First-principles data

NpUBa2O6 [P-1]
functional: r2SCAN+U
electron effective mass: 1.80 m₀